Simulation summary

Task: estimate the r2SCAN result for BaO6Sc2Zr (No. 12).
Answer: total spin moment per formula unit 0.00 μB

Q: What does r2SCAN give for Ba2NbO6Ti (No. 225) (remark: the magnetic order is undecided)?
A: The magnetic moment is 0.25 μB/formula unit.

Task: estimate the r2SCAN result for AlFe4Hf5 (No. 123) (remark: another spin order may be lower).
Answer: total spin moment 1.75 μB/formula unit

Task: estimate the r2SCAN+rVV10 result for AgAu2P5Ti (No. 47) (remark: the magnetic order is undecided).
Answer: magnetic moment 0.30 μB/formula unit

Q: What does MS2 give for CuMn4NiO8 (No. 216) (remark: another spin order may be lower)?
A: The magnetic moment is 9.99 μB/formula unit.

Task: estimate the r2SCAN result for P2Sc3Te (No. 194).
Answer: magnetic moment 0.00 μB/formula unit

Task: estimate the sX-LDA result for VPt3Se6Te2 (P3m1) (remark: another spin order may be lower).
Answer: net magnetic moment 1.65 μB/formula unit

Task: estimate the r2SCAN result for C6Hf3Sb4Sn2Ti6 (No. 162) (remark: the magnetic order is undecided).
Answer: magnetic moment 0.55 μB per formula unit

Q: What does WC give for VMnFeZn (F-43m) (remark: doubtful; another spin order may be lower)?
A: The net moment per formula unit is 1.9 μB.

Q: What does r2SCANh give for Li2Ni5O6 (No. 164) (remark: the magnetic order is undecided)?
A: The net magnetic moment is 0.00 μB per formula unit.

Q: What does PBEsol+SOC give for NiO4V (No. 15) (remark: other calculations of this phase find no net moment)?
A: The magnetic moment is 1.00 μB per formula unit.

Q: What does PBEsol give for FeIr4Mg3 (No. 123) (remark: another spin order may be lower)?
A: The magnetic moment is 3.07 μB per formula unit.